Computed values

Formula	Symmetry	Case	Method	Remark	Result
FSe2Y	#4	-	r2SCAN+rVV10	-	cell volume per atom 22 Å³ per atom
InSe2Y	#38	-	SevenNet-0 (machine-learned potential)	-	minimum optical phonon frequency ω_min at the Γ point (imaginary modes negative) 39.64 cm⁻¹
IrPd3Te8	#12	-	r2SCAN+rVV10	-	ε′(633 nm) -11; optical dielectric constant (imaginary part, 633 nm) 24
Ca4GeSb	#123	-	r²SCAN	metallic, and in good metals electrons carry most of the heat	B/G 1.58; speed of sound (longitudinal) 4.79 km s⁻¹; vt 2.81 km s⁻¹; vm 3.11 km s⁻¹; Debye temperature θD 292 K; minimum phonon thermal conductivity 0.57 W m-1 K-1
CuOSSn	#129	same cell size and shape as CuGeOS	TM	-	density of states N(E) averaged over approximately EF ± 0.2 eV 0.394 states/eV per atom
Hf3O8Sn	#3	interstitial Hf (Hf_{i}), under the most favorable growth conditions for the defect	r2SCAN with HSE06 band edges	further charges may be stable	defect formation energy of the +3 charge state for EF at the valence band edge -4.46 eV; defect formation energy of the +2 charge state for EF at the valence band edge -1.70 eV
CoLuOP	#129	(001) plane strained biaxially by -1.5%	GGA-PBEsol	-	minimum optical phonon frequency ω_min at the Γ point (imaginary modes negative) 75.56 cm⁻¹
Al2SnI6	R3	-	r2SCAN+D3(BJ)	-	me* 2.38 m_0